{"compound": "TaMoN2", "space_group": "Pmm2", "system": "Pmm2 order with 17% unlike pairs", "method": "HSE06", "remark": "doubtful: it includes the strain energy of another functional's geometry", "formation energy from the elements [eV atom⁻¹]": -0.76}
{"compound": "Li3Pd4Sn11", "space_group": "Amm2", "method": "r2SCAN", "formation energy from the elements [eV atom⁻¹]": -0.32}
{"compound": "Bi2Cs8S", "space_group": "No. 71", "method": "r2SCAN+rVV10", "formation energy from the elements [eV atom⁻¹]": -0.72}
{"compound": "CrMn2Rh", "space_group": "P4/mmm", "method": "r2SCAN", "formation energy from the elements [eV atom⁻¹]": -0.29}
{"compound": "Au4SrSb", "space_group": "No. 216", "method": "r2SCAN", "formation energy from the elements [eV atom⁻¹]": -0.42}
{"compound": "Bi4Pt4Ba3", "space_group": "No. 71", "method": "r2SCAN+rVV10", "formation energy from the elements [eV atom⁻¹]": -0.75}
{"compound": "AgPdMg4", "space_group": "No. 216", "method": "r2SCAN", "formation energy from the elements [eV atom⁻¹]": -0.35}
{"compound": "Sn3Zr2S10", "space_group": "No. 164", "method": "rVV10", "formation energy from the elements [eV atom⁻¹]": -0.98}
{"compound": "V6IrAu", "space_group": "Pm-3", "method": "r2SCAN", "formation energy from the elements [eV atom⁻¹]": -0.31}
{"compound": "Zr2ZnGa3", "space_group": "R-3m", "method": "r2SCAN", "formation energy from the elements [eV atom⁻¹]": -0.56}
{"compound": "In6P2As3Sb", "space_group": "Pmm2", "method": "PBEsol", "formation energy from the elements [eV atom⁻¹]": -0.16}
{"compound": "PdLa4PS2", "space_group": "No. 10", "method": "PET-OMAD-S (machine-learned potential)", "formation energy from the elements [eV atom⁻¹]": -1.62}
{"compound": "CuYSrSeS2", "space_group": "No. 63", "method": "r2SCAN", "formation energy from the elements [eV atom⁻¹]": -1.89}
{"compound": "Sn2C3Si3", "space_group": "No. 38", "method": "revTPSS", "formation energy from the elements [eV atom⁻¹]": 0.65}
{"compound": "AuPt4Se8", "space_group": "No. 216", "method": "r2SCAN", "formation energy from the elements [eV atom⁻¹]": -0.36}
{"compound": "Rb2Zn3P4O14", "space_group": "No. 4", "method": "r2SCAN", "formation energy from the elements [eV atom⁻¹]": -2.30}
{"compound": "Ni2PdHfGe2", "space_group": "No. 99", "method": "PBEsol", "formation energy from the elements [eV atom⁻¹]": -0.51}
{"compound": "Al2Co6Y3", "space_group": "No. 229", "method": "r2SCAN", "formation energy from the elements [eV atom⁻¹]": -0.25}
{"compound": "Ir2Mo5Ni", "space_group": "No. 115", "method": "PBEsol", "formation energy from the elements [eV atom⁻¹]": -0.07}
{"compound": "Fe2MnSc2", "space_group": "No. 59", "method": "r2SCAN", "formation energy from the elements [eV atom⁻¹]": 0.02}
{"compound": "Ta3YN6", "space_group": "No. 206", "method": "r2SCAN", "formation energy from the elements [eV atom⁻¹]": -1.39}
{"compound": "tetragonal zircon bismuth vanadate", "space_group": "No. 141", "method": "vdW-DF-cx", "formation energy from the elements [eV atom⁻¹]": -2.04}
{"compound": "Rb2AuCuSe2", "space_group": "C2/m", "method": "BEEF-vdW", "formation energy from the elements [eV atom⁻¹]": -0.78}
{"compound": "Bi4Ba6O", "space_group": "No. 128", "method": "r2SCAN+rVV10", "formation energy from the elements [eV atom⁻¹]": -1.40}